According to r2SCAN with HSE06 band edges, Ir3W on amorphous Al2O3 (remark: a learned potential made the glass; doubtful) has a p-type SBH of 3.679 eV.

According to r2SCAN with HSE06 band edges, Al₂O₃ covered by crystalline Ta₃ScN₄ (remark: a learned potential made the glass; doubtful) has a p-type SBH of 4.02 eV.

At the r2SCAN with hybrid band edges level, the GaN/P₀.₈Ta₀.₂O₂.₅ interface (remark: a learned potential made the glass) shows a valence band offset (barrier for holes) of 0.861 eV.

At the r2SCAN with HSE06 band edges level, HfSiO₄ covered by Os₃Cr (remark: a learned potential made the glass; doubtful) shows a p-type SBH of 4.187 eV.

At the r2SCAN with HSE06 band edges level, HfO₂ covered by crystalline PdTc, interfacial oxygen 4.5 nm⁻² (remark: a learned potential made the glass; doubtful) shows a p-type SBH of 2.698 eV.

At the r2SCAN with HSE06 band edges level, Al₂O₃ covered by Mo₃Ru (remark: a learned potential made the glass; doubtful) shows a p-type SBH of 4.271 eV.

At the r2SCAN with HSE06 band edges level, HfSiO₄ covered by Mo (remark: a learned potential made the glass; doubtful) shows a p-type SBH of 4.746 eV.

According to r2SCAN with HSE06 band edges, ZrO₂ covered by crystalline W₃Ir (remark: a learned potential made the glass; doubtful) has a p-type SBH of 3.838 eV.